CsRb2Mn3Cl9 [R-3m]
functional: r²SCAN+U+rVV10
unit cell volume (hexagonal axes): 1191 Å³
number of formula units Z: 3

FeF2 [P42/mnm]
functional: DFT-PBEsol
remark: not the ground state
unit-cell volume: 70.04 Å³
number of atoms in the cell: 6
volume per atom: 11.67 Å³

Nd2 Ni1 Si3 [P-6m2, no. 187]
functional: PET-OMat-S (machine-learned potential)
unit cell volume: 119.9 Å³
number of formula units Z: 1
volume per atom: 19.98 Å³

Co4 Na1 O8 Y1 [F-43m, no. 216]
functional: CHGNet 0.3.0 (machine-learned potential)
volume of the unit cell: 668.1 Å³
number of atoms in the cell: 56

Pt2 S1 Sc6 [P21/c, no. 14]
functional: DFT (r2SCAN)
unit cell volume: 380.9 Å³
number of atoms in the cell: 18

Al2 Au6 Pd1 [C2/m, no. 12]
functional: DFT (r2SCAN)
unit cell volume: 297.7 Å³
number of formula units Z: 2

cobalt digermanide (CoGe2) [Cmce, no. 64]
functional: DFT-PBEsol
unit cell volume (24 atoms): 337.7 Å³
volume per atom: 14.07 Å³

Ge1 O6 Si2 [C222, no. 21]
functional: DFT-PBE
volume of the unit cell: 268.1 Å³
number of atoms in the cell: 18

Ir1 Rh2 Te3 [P63/mmc, no. 194]
functional: r²SCAN+rVV10
conventional cell volume: 238.8 Å³
number of atoms in the cell: 12

B2 iron rhodium [Pm-3m, no. 221]
functional: DFT-PBE
volume of the conventional unit cell (2 atoms): 27.17 Å³

C3 I1 La1 O1 [P-3m1, no. 164]
functional: r²SCAN+rVV10
unit cell volume (12 atoms): 224.6 Å³

Cd1 Sb2 Sr1 [P4/nmm, no. 129]
functional: SG4
unit cell volume (8 atoms): 224.6 Å³
volume per atom: 28.07 Å³

As1 Cu1 S1 Si1 [R3m, no. 160]
functional: LAK
unit-cell volume (hexagonal axes, Z = 3): 238.3 Å³

Sn2S3Se [Pm]
functional: PBE+D3(BJ)
volume of the conventional unit cell: 139.9 Å³
number of atoms in the cell: 6

tetrataenite (NiFe)
functional: DFT-PBEsol
unit cell volume: 21.56 Å³
number of formula units Z: 1
volume per atom: 10.78 Å³

Ca1 Mg1 O2 [R-3m, no. 166]
functional: SevenNet-0 (machine-learned potential)
conventional cell volume (hexagonal axes): 142.9 Å³
number of atoms in the cell: 12